Calculated properties

crystal & space group & method & remark & result \\
\hline
SnZnS$_{3}$ & Cmc2$_{1}$, #36 & r2SCAN+rVV10 & - & conventional cell volume (Z = 4) 432.6 Å³; volume per atom 21.63 Å³ \\
CdZn5S3Se3 & Cm & Stillinger-Weber (force field) & - & unit cell volume 532.8 Å³; number of atoms in the cell 24 \\
Na$_{3}$Ba$_{2}$CaP$_{2}$Bi & Amm2, #38 & r²SCAN & - & volume of the conventional unit cell 520.9 Å³; number of formula units Z 2 \\
InLiO$_{2}$ & R$\bar{3}$m, #166 & LDA & - & cell volume V (hexagonal axes) 157.2 Å³; number of formula units Z 3 \\
GaBAsSb & R3m, #160 & LDA & - & unit cell volume (hexagonal axes, 12 atoms) 228.4 Å³; volume per atom 19.04 Å³ \\
half-Heusler ZnLiP & - & PET-OMat-S (machine-learned potential) & - & unit-cell volume 190.1 Å³; number of formula units Z 4 \\
VMoC$_{2}$ & R$\bar{3}$m, #166 & r²SCAN & - & unit cell volume (hexagonal axes, 12 atoms) 115.7 Å³ \\
Heusler Co2MnGa & Fm-3m & r²SCAN & - & conventional cell volume 183.0 Å³; number of atoms in the cell 16; volume per atom 11.44 Å³ \\
monoclinic WO$_{3}$ & P2$_{1}$/c, #14 & PBE+D3 & D3 may have made this false & unit cell volume (Z = 8) 449.9 Å³; volume per atom 14.06 Å³ \\
Li$_{3}$Nb$_{4}$ & P6/mmm, #191 & PBEsol & - & volume of the unit cell 111.6 Å³; number of formula units Z 1 \\
W$_{2}$TiN$_{4}$ & P$\bar{3}$m1, #164 & r²SCAN & - & unit cell volume 76.79 Å³; number of atoms in the cell 7 \\
Ti$_{4}$LaCa$_{3}$N$_{8}$ & Cmm2, #35 & r²SCAN & - & unit cell volume (32 atoms) 429.1 Å³; volume per atom 13.41 Å³ \\
Sn$_{3}$CdZn$_{2}$Sr$_{3}$Ba$_{3}$ & Imm2, #44 & PBEsol & - & unit cell volume (24 atoms) 788.2 Å³ \\
InFe$_{2}$O$_{4}$ & Cm, #8 & r2SCAN+U & - & unit-cell volume (42 atoms) 507.4 Å³ \\
SnCdPbTe$_{3}$ & Imm2, #44 & PET-OMat-S (machine-learned potential) & - & unit cell volume (12 atoms) 389.7 Å³ \\
SrGa2GeN4 & P3121 & r²SCAN & - & unit cell volume (Z = 3) 306.0 Å³ \\
CaSrBr$_{2}$ & R$\bar{3}$m, #166 & HSE06 & - & unit-cell volume (hexagonal axes) 527.1 Å³; number of formula units Z 3 \\
Pd$_{3}$Co$_{6}$Mn$_{2}$V & R$\bar{3}$m, #166 & PBE & - & cell volume V (hexagonal axes) 449.6 Å³; number of atoms in the cell 36 \\
Ti3MoN2 & Imm2 & SevenNet-l3i5 (machine-learned potential) & - & volume of the conventional unit cell 148.9 Å³; number of formula units Z 2 \\
layered NbLiO$_{2}$ & - & r²SCAN & - & volume of the conventional unit cell (Z = 2) 76.02 Å³ \\
CuBaGe$_{3}$ & I4mm, #107 & r²SCAN & - & cell volume 211.7 Å³; number of atoms in the cell 10; volume per atom 21.17 Å³ \\
HgScCsF$_{6}$ & P312, #149 & LDA & - & unit cell volume 163.8 Å³; number of atoms in the cell 9 \\
Mg$_{3}$Ca$_{2}$Li & P6$_{3}$/mmc, #194 & r²SCAN & - & unit-cell volume 336.0 Å³; number of atoms in the cell 12; volume per atom 28.00 Å³ \\
VMgSe$_{2}$ & C2/m, #12 & MS-PBEl & - & volume of the unit cell (8 atoms) 159.5 Å³ \\
AlNaFr$_{2}$Cl$_{6}$ & Fm$\bar{3}$m, #225 & r²SCAN & - & unit cell volume (40 atoms) 1123 Å³ \\
SrSi$_{2}$ & P6$_{3}$mc, #186 & SOGGA & - & cell volume (6 atoms) 140.7 Å³ \\
SnGe2Si9 & Cm & r²SCAN & - & unit cell volume 518.7 Å³; number of atoms in the cell 24; volume per atom 21.61 Å³ \\
Mn2Zr2CGe2 & I4/mmm & LDA & - & unit cell volume (Z = 2) 192.4 Å³ \\
Rh$_{3}$W & P6$_{3}$/mmc, #194 & PET-OMAD-S (machine-learned potential) & - & unit cell volume (8 atoms) 110.8 Å³ \\
SbInF$_{6}$ & R$\bar{3}$, #148 & PBEsol & - & cell volume V (hexagonal axes) 413.1 Å³; number of atoms in the cell 24 \\
CdKRbF$_{4}$ & I4mm, #107 & r²SCAN & - & unit cell volume 262.1 Å³; number of atoms in the cell 14 \\
ordered Mg$_{0.8}$Zn$_{0.2}$O & C2/m, #12 & PBEsol & - & unit cell volume 188.5 Å³; number of atoms in the cell 20; volume per atom 9.423 Å³ \\